First-principles data

When SrLa4N5 in Immm, no. 71 is calculated with r²SCAN, the formation energy is -1.30 eV atom⁻¹. We ran HSE06 with spin–orbit coupling on HgCdTe2 in R3m, no. 160 and found that its intrinsic Seebeck coefficient at 300 K is -438 μV/K, its intrinsic Seebeck coefficient at 600 K is -214 μV/K and its intrinsic Seebeck coefficient at 900 K is -146 μV/K. We ran r²SCAN on HfZrNiS4 in Cm, no. 8 (biaxial ε∥ = -1%, (001) plane) and found that its lowest zone-center optical phonon frequency (negative if imaginary) is 94.56 cm-1. We ran r2SCAN+U+rVV10 on Rb3KCr2Cl9 in P-3m1, no. 164 and found that its electron mass m* in the basal (ab) plane is 1.4 m0 and its me*[001] is 2.6 m0. When Sc4TiAl3 in P4/mmm, no. 123 is calculated with r2SCAN with spin–orbit coupling, the net spin magnetization is 0.26 T. When CsSmZnTe3 in Cmcm, no. 63 (temperature: 300 K) is calculated with r2SCAN+rVV10, the 100 × F_cubic/F_harmonic at classical thermal displacements is 22, the four-phonon percentage of the total scattering rate of heat-carrying phonons is 12 and the coherence contribution to lattice thermal conductivity in percent is 8. We ran r2SCAN with HSE06 band edges on Bi vacancy in Bi2Si3O9 in P63/m (remark: further charges may be stable) and found that its ZPL energy for electron capture by the -2 charge state is 2.85 eV, its relaxation energy for electron capture in charge state -2 is 1.62 eV, its average phonon energy ⟨ħω⟩ for electron trapping at a defect of charge -2 is 69 meV, its classical barrier height Eb for radiationless electron capture at defect charge -2 is 0.24 eV, its peak emission energy Eem for electron capture at charge -2 (if radiative) is 1.23 eV and its emission linewidth at 300 K for electron capture by the -2 charge state is 0.84 eV. When C10H7NO2 in P-1, no. 2 is calculated with r2SCAN with spin–orbit coupling, the hole-band spin splitting is 0.00 meV, the linear spin-splitting coefficient for holes is 0.00 eV Å, the energy separation of the spin-split conduction bands is 0.00 meV and the CB spin-splitting coefficient α is 0.00 eV Å. We ran HSE on interstitial Sb in Mg4Sb2O9 in P-3c1, no. 165 and found that its E(5+/3+) - E_VBM is 1.79 eV and its E_CBM - E(5+/3+) is 3.04 eV. We ran HSE on CoNi2Al3 in P4/mmm and found that its DOS within ~0.2 eV of EF is 0.244 states/eV per atom. We ran r2SCAN+U+rVV10 on KHg2MnCl8 in P-1, no. 2 and found that its electron effective mass is 10.00 m0. When HfScCu in I4mm, no. 107 is calculated with MS2, the calculated E_gap is 0.00 eV. We ran r2SCAN+rVV10 on Sr2Bi2S5 in P-3m1, no. 164 and found that its energy above the convex hull is 57 meV atom⁻¹, its energy of cohesion is 4.02 eV atom⁻¹, its crystal density is 5.22 g cm⁻³ and its spin-orbit-corrected formation energy per atom is -1.243 eV atom⁻¹. We ran HSE on a (0001) slab of TlTmTe2 in R-3m, no. 166 (terminated by a half layer of Tl over Te, from the bulk band edges) (remark: 4f levels left out) and found that its E_vac − E_VBM is 3.23 eV. When Cs2Li2TiTe4 in C222, no. 21 is calculated with r2SCAN+rVV10 shifted to the HSE06 gap, the static index of refraction (electronic only) is 2.30, the high-frequency dielectric constant is 5.31, the RI at 589 nm is 2.62, the birefringence in the long-wavelength limit is 0.017, the 589 nm birefringence is 0.112 and the optical absorption edge at 1 μm⁻¹ (direct transitions only) is 2.29 eV. When RbK2H2F in I4/mmm (+1.5% biaxial strain in the (001) plane) is calculated with MS1, the V/N is 23.7 A^3/atom.